Simulation summary

Within DFT-r2SCAN, Ni3Sn4 alloyed with Pt at 1 of 9 Ni positions and Sb at 1 of 12 Sn positions is found to have a ΔV/V on formation from the elements of -12.3 %, a heat of formation of -0.280 eV/atom and an energy with respect to the most stable combination of other phases of 0.010 eV/atom. Fe3Sn2 with 4/12 substitution of Fe atoms by Pt was studied in DFT-r2SCAN (remark: it fails the test of stability), where its ΔV/V on formation from the elements equals -5.14 %, its heat of formation equals -0.1809 eV/atom and its energy with respect to the most stable combination of other phases equals 0.1325 eV/atom. Within DFT-r2SCAN, bulk FeSn2 is found to have a ΔV/V on formation from the elements of -13.2 %, a heat of formation of 17.88 kJ/mol, an energy with respect to the most stable combination of other phases of 18.0 kJ/mol, an E-modulus of 125 GPa, a modulus of hydrostatic compression of 75 GPa and an isotropic shear modulus G of 51 GPa. Au5Sn with Ga on 1 of 4 Sn sites was studied in DFT-r2SCAN, where its ΔV/V on formation from the elements equals -3.89 %, its heat of formation equals -0.0298 eV/atom and its energy with respect to the most stable combination of other phases equals 0.036 eV/atom. Within DFT-r2SCAN, AuSn with 1/10 substitution of Sn atoms by Sb is found to have a ΔV/V on formation from the elements of 1.56 %, a heat of formation of -0.1736 eV/atom and an energy with respect to the most stable combination of other phases of 0.0044 eV/atom. Within DFT-r2SCAN, Cu3Sn with 6/30 substitution of Cu atoms by Ag is found to have a ΔV/V on formation from the elements of -7.83 %, a heat of formation of 0.0238 eV/atom and an energy with respect to the most stable combination of other phases of 0.050 eV/atom. NiIn alloyed with Zn at 3 of 12 Ni positions and Al at 1 of 12 In positions was studied in DFT-r2SCAN, where its ΔV/V on formation from the elements equals -5.41 %, its heat of formation equals -0.209 eV/atom and its energy with respect to the most stable combination of other phases equals 0.044 eV/atom. NiSb2 with 3/16 substitution of Sb atoms by Bi was studied in DFT-r2SCAN, where its ΔV/V on formation from the elements equals -14.2 %, its heat of formation equals -0.150 eV/atom and its energy with respect to the most stable combination of other phases equals 0.035 eV/atom.